Simulation summary

crystal; space group; method; result
orthorhombic Ta₄WC₄; Pnma; r2SCAN; unit-cell volume (Z = 4) 423.7 Å³
Cu2Ga4S6IBr; P1; PBEsol; "unit-cell volume 305.7 Å³; number of atoms in the cell 14"
cubic NiRu₃Si₈; Pm-3m; PBEsol; "unit-cell volume 173.0 Å³; number of atoms in the cell 12"
Ca3Mg2Cu2As4; P-3m1; r2SCAN; "unit-cell volume 234.0 Å³; number of formula units Z 1; volume per atom 21.27 Å³"
monoclinic Ag₂HgGeS₃Te; Cm; r2SCAN; "unit-cell volume 399.6 Å³; number of formula units Z 2"
hexagonal CaAuB; P-6m2; r2SCAN+rVV10; "unit-cell volume 54.02 Å³; number of formula units Z 1"
cubic CaIrAs; P2₁3; r2SCAN+rVV10; unit-cell volume (Z = 4) 256.8 Å³
A15 Nb₃Ge; -; PBE; "unit-cell volume 137.5 Å³; number of formula units Z 2"
hexagonal Hf₂Si; P6₃/mmc; PBEsol; "unit-cell volume 107.1 Å³; number of formula units Z 2; volume per atom 17.85 Å³"
hexagonal LaRh₃B₂; P6/mmm; r2SCAN; "unit-cell volume 81.84 Å³; number of formula units Z 1"
tetragonal Sc₂ZrAlO; P4/mmm; r2SCAN; "unit-cell volume 84.45 Å³; number of atoms in the cell 5"
monoclinic ThZr₂Se₃S₃; C2/m; r2SCAN+rVV10; "unit-cell volume 908.6 Å³; number of formula units Z 4"
tetragonal Hf₄ZnGa; I422; AM05; unit-cell volume (Z = 2) 226.2 Å³
cubic Mg₂CdPb; F-43m; LAK; "unit-cell volume 415.5 Å³; number of formula units Z 4"
MgCu3S3Se; Pm; PET-MAD-S 1.6 (machine-learned potential); "unit-cell volume (Z = 1) 154.1 Å³; volume per atom 19.26 Å³"
orthorhombic ordered SrSe₀.₂₅Te₀.₅S₀.₂₅; Cmmm; HSE06; "unit-cell volume (16 atoms) 536.7 Å³; volume per atom 33.54 Å³"
α-P₄S₃; -; r2SCAN; unit-cell volume (Z = 8) 1518 Å³
orthorhombic SnO; Cmce; r2SCAN+rVV10; unit-cell volume (Z = 8) 282.6 Å³
tetragonal MgCuAs; P4/nmm; MACE-MPA-0 (machine-learned potential); "unit-cell volume 100.3 Å³; number of atoms in the cell 6; volume per atom 16.72 Å³"
Si; Ia-3; LC-ωPBE; "unit-cell volume (16 atoms) 283.5 Å³; volume per atom 17.72 Å³"
magnesite (MgCO3); R-3c; r2SCAN; unit-cell volume (hexagonal axes, Z = 6) 276.6 Å³
trigonal Cs₂ZrF₆; P-3m1; PBEsol; "unit-cell volume 174.5 Å³; number of atoms in the cell 9; volume per atom 19.39 Å³"
Sr4CrTiV2O12; Cmmm; r2SCAN+U; "unit-cell volume 461.2 Å³; number of atoms in the cell 40"
monoclinic Hg₄S₂SeTe; C2/m; r2SCAN; "unit-cell volume 376.9 Å³; number of formula units Z 2"